Computed values

| crystal | space group | functional | energy above hull (E_hull) [meV per atom] | mass density [g cm⁻³] | formation enthalpy with spin-orbit coupling [eV atom⁻¹] |
|---|---|---|---|---|---|
| BiNiPuO6 | P-31c | r2SCAN+U | 29 | 8.28 | -1.889 |